Formula, Space group, Case, Functional, Remark, Result
Tb5Mg24, I-43m, -, DFT-r2SCAN, -, plasma frequency 2.63 eV; RMS Fermi velocity 3.28 ×10⁵ m/s; product of resistivity and mean free path 27.0 ×10⁻¹⁶ Ω m²
L12 TiIr₃, No. 221, at 20 GPa, DFT-HSE06, -, lowest ω_opt(Γ) (< 0 if imaginary) 150.8 cm⁻¹
Ac1 In1 O2 Se1, No. 11, -, DFT-r2SCAN, -, ΔEf -2.36 eV per atom
K3HCl2, P-3m1, -0.75% uniaxial strain along [11-20], DFT-PBEsol, -, lowest ω_opt(Γ) (< 0 if imaginary) 66.20 cm⁻¹; ε∞ (isotropic average) 2.514; isotropically averaged refractive index n(λ → ∞) 1.586
Ir1 Nb2 Rh1, No. 123, -, SevenNet-l3i5 (machine-learned potential), -, ΔEf -0.45 eV per atom
Y6C3SeS2, C2/m, -, r²SCAN shifted to the HSE06 gap, -, "computed energy difference ΔE (absorption onset minus band gap) 0.30 eV; direct absorption edge (α = 10 μm⁻¹) 1.07 eV; direct-transition absorption coefficient α(589 nm) 24 per μm; ideal solar cell efficiency η (thickness L = 0.5 μm, direct absorption) 9.1 %"
Al9 Co2 Ni1, No. 71, -, DFT-r2SCAN, -, worst-axis resistivity scaling figure of merit ρ0 × λ 29.6 ×10⁻¹⁶ Ω m²
a-Ta₀.₇Zr₀.₃O₂.₃₅/SiGe, -, -, r²SCAN with hybrid band edges, a learned potential made the glass; this method failed its lab check, electron barrier height 1.213 eV; hole barrier height 3.449 eV
Hg1 Na2 Pb1, No. 63, -, DFT-r2SCAN, -, modulus of rigidity 11.2 GPa; elastic modulus 27.9 GPa; ν 0.25; ρ 6.55 g cm⁻³; bulk modulus 18.5 GPa; Ranganathan–Ostoja-Starzewski anisotropy index 0.22
Bi2 Ca1 O4, No. 12, -, SevenNet-l3i5 (machine-learned potential), -, ΔEf -1.74 eV per atom
C3 P2 Sc8, No. 12, -, DFT-r2SCAN, -, electric field gradient Vzz at P -2.60 ×10²¹ V/m²; η of the EFG at P 0.23
In1 Mg3 Sn4 Sr2, No. 115, -, DFT-r2SCAN, -, average imaginary part of the interband relative permittivity (800–2500 nm) 9.6
Au1 Ce2 O1 P2, No. 2, T = 600 K, DFT-r2SCAN, -, phononic part of the thermal conductivity 1.4 W/(m·K); lattice contribution to thermal conductivity in the isotopically pure limit 1.4 W/(m·K); κ_lat (grain size 100 nm) 1.1 W/(m·K); lattice thermal diffusivity αL 0.72 mm²/s; heat capacity at constant volume (Cv) 1.98 MJ/(m³ K); mode-heat-capacity-weighted average anharmonic linewidth as a percentage of frequency 4.6
Fe3 Pt1, No. 223, "neutral Fe antisite on the Pt site, supercell of 32 atoms", PBEsol+DMFT, -, largest persistent d-electron local moment in the paramagnet 2.444 μB; highest instantaneous on-site magnetic moment of the d electrons 2.720 μB
Cu1 In5 S4 Se4, No. 111, -, r²SCAN+rVV10, -, computed minimum direct band gap 0.60 eV
Al2 F3 H3, No. 1, temperature: 300, DFT-r2SCAN, -, "r2SCAN-BTE phonon thermal conductivity at 300 K, maximised over all directions 22.65 W/(m·K); κL (avg., isotopically pure, 300 K, r2SCAN-BTE) 18.56 W/(m·K); r2SCAN BTE 4ph share of heat-carrying phonon scattering at T = 300 K 9.2 %; phonon mean free path at 50% cumulative lattice thermal conductivity at 300 K (BTE, r2SCAN) 22.5 nm; κL along a at 300 K (BTE, r2SCAN) 21.72 W/(m·K); r2SCAN lattice thermal conductivity κL in the b direction at 300 K from the phonon Boltzmann equation 18.31 W/(m·K)"